Formula & Space group & Method & Remark & Relative energy vs. I-4 ordering [meV/atom] \\
\hline
Ag2ZnAlTe4 & Aem2 & HSE06 & doubtful: it includes the strain energy of another functional's geometry & 7.453 \\
ordered In0.25Ga0.5Al0.25Sb & Ama2 & PBEsol & - & 8.344 \\